Computed values

Within r2SCAN+rVV10, C7H5ClO2Os (space group P21/c) is found to have an electric field gradient (EFG) Vzz at chlorine nuclei of 22.6 ×10²¹ V/m², an EFG asymmetry parameter η at the Cl site of 0.04, a magnitude of the Cl quadrupole coupling constant of 44.6 MHz and a highest-frequency Cl NQR line of 22.3 MHz.
KRbCsI3 (space group P21/m, No. 11) was studied in r2SCAN+rVV10, where its electric field gradient (EFG) Vzz at cesium nuclei equals 0.183 ×10²¹ V/m², its EFG asymmetry parameter η at the Cs site equals 0.35, its magnitude of the Cs quadrupole coupling constant equals 0.015 MHz, its highest-frequency Cs NQR line equals 0.003 MHz, its electric field gradient (EFG) Vzz at rubidium nuclei equals -1.71 ×10²¹ V/m² and its EFG asymmetry parameter η at the Rb site equals 0.25.